{"compound": "Tl₂Ta₂(HP₅O₁₆)(PO₄)₂", "space_group": "P2₁/m, no. 11", "method": "r2SCAN meta-GGA", "elastic stiffness C46 [GPa]": 0.3}
{"compound": "C7H8KNO3", "space_group": "P21/c", "method": "r2SCAN+rVV10", "elastic stiffness C11 [GPa]": 36.2, "elastic stiffness C12 [GPa]": 7.6, "elastic stiffness C13 [GPa]": 8.8, "elastic stiffness C22 [GPa]": 25.8, "elastic stiffness C23 [GPa]": 15.7, "elastic stiffness C33 [GPa]": 22.2}
{"compound": "Sr₂BiGaO₆", "space_group": "P2₁/c, no. 14", "method": "r2SCAN meta-GGA", "elastic stiffness C11 [GPa]": 240, "elastic stiffness C12 [GPa]": 91.3, "elastic stiffness C13 [GPa]": 117, "elastic stiffness C22 [GPa]": 233, "elastic stiffness C23 [GPa]": 96.5, "elastic stiffness C33 [GPa]": 227}
{"compound": "AgCuS4", "space_group": "P2/c", "method": "r2SCAN meta-GGA", "elastic stiffness C44 [GPa]": 16.0, "elastic stiffness C55 [GPa]": 33.3, "elastic stiffness C66 [GPa]": 17.6, "elastic stiffness C15 [GPa]": -0.3, "elastic stiffness C25 [GPa]": -4.0, "elastic stiffness C35 [GPa]": -2.4}
{"compound": "C₂H₁₂Cl₂N₈O₁₀Sr", "space_group": "P1̄, no. 2", "method": "r2SCAN+rVV10", "elastic stiffness C45 [GPa]": -2.1, "elastic stiffness C46 [GPa]": -0.9, "elastic stiffness C56 [GPa]": 1.0}
{"compound": "C14H12CdO8S", "space_group": "P2/c", "method": "r2SCAN+rVV10", "elastic stiffness C11 [GPa]": 30.3, "elastic stiffness C12 [GPa]": 14.4, "elastic stiffness C13 [GPa]": 16.9, "elastic stiffness C22 [GPa]": 23.0, "elastic stiffness C23 [GPa]": 13.2, "elastic stiffness C33 [GPa]": 31.3}
{"compound": "Rh₃Cu₅", "space_group": "R3̄m, no. 166", "method": "r2SCAN meta-GGA", "elastic stiffness C11 [GPa]": 327, "elastic stiffness C12 [GPa]": 156, "elastic stiffness C13 [GPa]": 125, "elastic stiffness C33 [GPa]": 305, "elastic stiffness C44 [GPa]": 64.8, "elastic stiffness C14 [GPa]": 33.6}
{"compound": "C₃H₇NS", "space_group": "P2₁2₁2₁, no. 19", "method": "r2SCAN+rVV10", "elastic stiffness C11 [GPa]": 13.6, "elastic stiffness C12 [GPa]": 10.3, "elastic stiffness C13 [GPa]": 10.1, "elastic stiffness C22 [GPa]": 20.8, "elastic stiffness C23 [GPa]": 4.8, "elastic stiffness C33 [GPa]": 14.5}
{"compound": "ZrGeSe₃S", "space_group": "Cmc2₁, no. 36", "method": "r2SCAN+rVV10", "elastic stiffness C44 [GPa]": 14.2, "elastic stiffness C55 [GPa]": 27.2, "elastic stiffness C66 [GPa]": 17.2}
{"compound": "Ba2CuO2Br", "space_group": "R-3m", "method": "r2SCAN+rVV10", "elastic stiffness C11 [GPa]": 73.0, "elastic stiffness C12 [GPa]": 40.6, "elastic stiffness C13 [GPa]": 33.6, "elastic stiffness C33 [GPa]": 69.1, "elastic stiffness C44 [GPa]": 14.8, "elastic stiffness C14 [GPa]": 6.1}
{"compound": "warwickite MgGaO(BO₃)", "method": "r2SCAN meta-GGA", "elastic stiffness C44 [GPa]": 59.7, "elastic stiffness C55 [GPa]": 110, "elastic stiffness C66 [GPa]": 47.1}
{"compound": "Y₃Pd₂Pt", "space_group": "P2₁/m, no. 11", "method": "r2SCAN meta-GGA", "elastic stiffness C11 [GPa]": 142, "elastic stiffness C12 [GPa]": 91.5, "elastic stiffness C13 [GPa]": 67.9, "elastic stiffness C22 [GPa]": 137, "elastic stiffness C23 [GPa]": 83.8, "elastic stiffness C33 [GPa]": 117}